DFT results

compound; space group; system; method; remark; result
Cm2Zr2O7; Fd-3m, cubic; -; r²SCAN; -; calculated fundamental gap including spin–orbit effects 2.41 eV
Bi16O25; I-42m; -; HSE06; -; calculated fundamental gap including spin–orbit effects 0.55 eV
AlW2TiC2; P63/mmc, hexagonal; -; r²SCAN; -; calculated fundamental gap including spin–orbit effects 0.00 eV
Cu2Cd0.7Zn0.3GeTe4; I-42m, tetragonal; randomly mixed alloy; HSE06; -; "calculated fundamental gap including spin–orbit effects 0.44 eV; calculated minimum direct band gap 0.67 eV; calculated bandgap bowing coefficient b 0.04 eV"
Hg2KRbAs2; P-3m1, trigonal; -; HSE06; -; calculated fundamental gap including spin–orbit effects 0.14 eV
Pt4RhCa2Ge3; P-4m2, tetragonal; -; r²SCAN; -; calculated fundamental gap including spin–orbit effects 0.00 eV
Pb2AlZr5; I4/mcm, tetragonal; -; r²SCAN; -; calculated fundamental gap including spin–orbit effects 0.00 eV
CoTi6Te2; P-62m, hexagonal; -; r²SCAN; -; calculated fundamental gap including spin–orbit effects 0.00 eV
Mo2RbPoO8; C2/c, monoclinic; -; r²SCAN; -; calculated fundamental gap including spin–orbit effects 0.00 eV
CuPtSr2; R3m, rhombohedral; -; r2SCAN+rVV10; -; calculated fundamental gap including spin–orbit effects 0.00 eV
Sn6V6Tm; P6/mmm, hexagonal; -; r²SCAN; 4f levels left out; calculated fundamental gap including spin–orbit effects 0.00 eV
CePb2Cs3S6; C2/m, monoclinic; -; r2SCAN+rVV10; -; calculated fundamental gap including spin–orbit effects 0.00 eV
Zr2SnC MAX phase; P63/mmc; -; r²SCAN; -; calculated fundamental gap including spin–orbit effects 0.00 eV
Al2AuRh; Cm, monoclinic; -; r²SCAN; -; calculated fundamental gap including spin–orbit effects 0.00 eV
Ti3TeS5; P3m1, trigonal; -; HSE06; -; calculated fundamental gap including spin–orbit effects 0.00 eV
Al2CrW; P4mm, tetragonal; -; r²SCAN; -; calculated fundamental gap including spin–orbit effects 0.00 eV
CuAl(Te1−xSex)2 (x = 0.625); I-42d, tetragonal; randomly mixed alloy; HSE06; -; "calculated fundamental gap including spin–orbit effects 1.96 eV; calculated bandgap bowing coefficient b 1.18 eV"
Hf2Pu2O5S2; I4/mmm, tetragonal; -; r²SCAN; -; calculated fundamental gap including spin–orbit effects 0.10 eV
Hf2FeCu3Al2; P3m1; -; r²SCAN; -; calculated fundamental gap including spin–orbit effects 0.00 eV
Sn3IrLa3; C2/m, monoclinic; -; r²SCAN; -; calculated fundamental gap including spin–orbit effects 0.00 eV
Ga4AuBa2Ge3; P-4m2, tetragonal; -; r²SCAN; -; calculated fundamental gap including spin–orbit effects 0.00 eV
FePb2O5; Cmcm, orthorhombic; -; r2SCAN+U; -; calculated fundamental gap including spin–orbit effects 0.00 eV
AuMo4Nb5; P4/mmm, tetragonal; -; r²SCAN; -; calculated fundamental gap including spin–orbit effects 0.00 eV
BiPd3Sb; C2/m, monoclinic; -; HSE06; -; calculated fundamental gap including spin–orbit effects 0.00 eV